{"formula": "Cu₂HfP₂", "sg": "No. 164", "case": "at 8 GPa", "xc": "DFT (r2SCAN)", "lowest Γ-point phonon frequency excluding acoustic modes (imaginary reported as negative) [cm⁻¹]": 123.8}
{"formula": "Ge7Sn", "sg": "Cm", "xc": "SevenNet-0 (machine-learned potential)", "lowest Γ-point phonon frequency excluding acoustic modes (imaginary reported as negative) [cm⁻¹]": 42.62}
{"formula": "LaLu₃N₂Se₂F₂", "sg": "No. 8", "case": "+1% biaxial strain in the (010) plane", "xc": "DFT (PBEsol)", "lowest Γ-point phonon frequency excluding acoustic modes (imaginary reported as negative) [cm⁻¹]": 63.10, "orientationally averaged electronic relative permittivity εr,∞": 6.223, "zero-frequency electronic refractive index (directional average)": 2.494}
{"formula": "HfPbGe2O8", "sg": "C2/m", "xc": "PET-OMAD-S (machine-learned potential)", "lowest Γ-point phonon frequency excluding acoustic modes (imaginary reported as negative) [cm⁻¹]": 70.25, "mean phonon thermal conductivity κph at a temperature of 300 K [W/mK]": 10.80, "Tr(κL)/3 at room temperature with zero isotopic mass variance [W/mK]": 10.87}
{"formula": "Co₂Si", "sg": "No. 225", "xc": "DFT-LDA", "lowest Γ-point phonon frequency excluding acoustic modes (imaginary reported as negative) [cm⁻¹]": 249.1}
{"formula": "HgO", "sg": "No. 154", "case": "+2.4% uniaxial strain along [0001]", "xc": "MACE-MPA-0+D3(BJ) (machine-learned potential)", "lowest Γ-point phonon frequency excluding acoustic modes (imaginary reported as negative) [cm⁻¹]": 41.05}
{"formula": "Pd₄Ag₂ZnGa", "sg": "No. 123", "xc": "hybrid DFT (HSE06)", "lowest Γ-point phonon frequency excluding acoustic modes (imaginary reported as negative) [cm⁻¹]": 99.96}
{"formula": "Cu₂GaAlO₄", "sg": "No. 51", "xc": "DFT (r2SCAN)", "lowest Γ-point phonon frequency excluding acoustic modes (imaginary reported as negative) [cm⁻¹]": 62.75}
{"formula": "wolframite-type MgMoO4", "sg": "P2/c", "xc": "rVV10", "lowest Γ-point phonon frequency excluding acoustic modes (imaginary reported as negative) [cm⁻¹]": 106.0}
{"formula": "Cr₃Al", "sg": "No. 223", "xc": "DFT (PBEsol)", "lowest Γ-point phonon frequency excluding acoustic modes (imaginary reported as negative) [cm⁻¹]": 173.8}
{"formula": "SiGeO₄", "sg": "No. 1", "case": "+1% biaxial strain in the (100) plane, other dimensions held", "xc": "DFT (r2SCAN)", "lowest Γ-point phonon frequency excluding acoustic modes (imaginary reported as negative) [cm⁻¹]": 62.86, "orientationally averaged electronic relative permittivity εr,∞": 2.611, "zero-frequency electronic refractive index (directional average)": 1.616}
{"formula": "Cd₃HgSe₂STe", "sg": "No. 8", "xc": "PET-OMat-S+D3(BJ) (machine-learned potential)", "lowest Γ-point phonon frequency excluding acoustic modes (imaginary reported as negative) [cm⁻¹]": 14.60}
{"formula": "MnNi₂", "sg": "No. 12", "xc": "SevenNet-0 (machine-learned potential)", "remark": "not the ground state", "lowest Γ-point phonon frequency excluding acoustic modes (imaginary reported as negative) [cm⁻¹]": 115.0}
{"formula": "PdAuZn", "sg": "Cm", "case": "-0.75% biaxial strain in the (001) plane", "xc": "PET-OMat-S (machine-learned potential)", "lowest Γ-point phonon frequency excluding acoustic modes (imaginary reported as negative) [cm⁻¹]": 65.21}
{"formula": "15R-SiC", "xc": "non-SCC DFTB (tight binding)", "lowest Γ-point phonon frequency excluding acoustic modes (imaginary reported as negative) [cm⁻¹]": 171.8}
{"formula": "sinoite (Si₂N₂O)", "case": "+0.8% biaxial strain in the (100) plane", "xc": "DFT (PBEsol)", "lowest Γ-point phonon frequency excluding acoustic modes (imaginary reported as negative) [cm⁻¹]": 167.3, "mean phonon thermal conductivity κph at a temperature of 300 K [W/mK]": 74.41, "Tr(κL)/3 at room temperature with zero isotopic mass variance [W/mK]": 75.53}